Simulation summary

1. orthorhombic TiW2NbC4 (space group Pmm2): SCAN unit cell volume 85.95 Å³, number of atoms in the cell 8
2. monoclinic AlIn5P2As3Sb (space group Pm): PET-OMAD-S (machine-learned potential) unit cell volume (12 atoms) 326.0 Å³
3. LaCo2BGe (space group I4mm): DFT (r2SCAN) unit cell volume (Z = 2) 152.7 Å³, volume per atom 15.27 Å³
4. Ho5Tl3 (space group P63/mcm): DFT (PBEsol) cell volume V (16 atoms) 439.2 Å³
5. triclinic C11H9ClN4O4 (space group P-1): r2SCAN+rVV10 cell volume V (58 atoms) 581.7 Å³, volume per atom 10.03 Å³
6. Ba3IrO5 (space group P4212): DFT (r2SCAN) cell volume 328.3 Å³, number of formula units Z 2
7. monoclinic SnSiO4 (space group C2): SevenNet-l3i5 (machine-learned potential) unit-cell volume 444.6 Å³, number of formula units Z 4
8. Rh3Sn4Sb3O20 (space group Cmm2): DFT-LDA volume of the conventional unit cell (Z = 2) 675.0 Å³, volume per atom 11.25 Å³
9. Nb2Co3Ir (space group R-3m): MS-B86bl unit-cell volume (hexagonal axes, Z = 3) 237.7 Å³
10. tetragonal ErAu2 (space group I4/mmm): DFT (PBE) unit cell volume 124.4 Å³, number of atoms in the cell 6
11. orthorhombic PtPb2 (space group Pnnm): DFT (r2SCAN) conventional cell volume 158.5 Å³, number of atoms in the cell 6
12. orthorhombic AgHgSI (space group I212121): DFT (r2SCAN) unit cell volume (16 atoms) 489.8 Å³, volume per atom 30.61 Å³
13. fcc W: DFT (r2SCAN) conventional cell volume 65.02 Å³, number of atoms in the cell 4, volume per atom 16.25 Å³
14. tetragonal Na2PH (space group I4mm): MS2 volume of the conventional unit cell (Z = 2) 157.2 Å³
15. rhombohedral Fr3Ag3As2 (space group R-3m): r2SCAN+rVV10 conventional cell volume (hexagonal axes, 24 atoms) 806.9 Å³
16. triclinic C16N8H48Br3Cl (space group P1): DFT (r2SCAN) conventional cell volume 687.7 Å³, number of formula units Z 1
17. trigonal Ga2AlN2Sb (space group P3m1): rev-vdW-DF2 unit cell volume (6 atoms) 97.49 Å³, volume per atom 16.25 Å³
18. MoSSe (space group P3m1): PBE+D3(BJ) cell volume V 221.1 Å³, number of atoms in the cell 12
19. AlBN2 (space group R3m): DFT (r2SCAN) volume of the unit cell (hexagonal axes, Z = 3) 98.43 Å³
20. NaCrSe2 (space group Fd-3m): DFT (r2SCAN) unit cell volume 1304 Å³, number of atoms in the cell 64
21. perovskite NaWO3: MACE-MPA-0 (machine-learned potential) volume of the conventional unit cell (5 atoms) 62.75 Å³
22. orthorhombic NbSi (space group Cmmm): DFT (PBEsol) unit-cell volume 61.64 Å³, number of atoms in the cell 4
23. rhombohedral HfS2 (space group R-3m): PET-OMat-S+D3(BJ) (machine-learned potential) volume of the conventional unit cell (hexagonal axes, Z = 3) 198.3 Å³
24. tetragonal ScNiRhSi2 (space group I-4m2): DFT (r2SCAN) unit-cell volume 145.3 Å³, number of formula units Z 2, volume per atom 14.53 Å³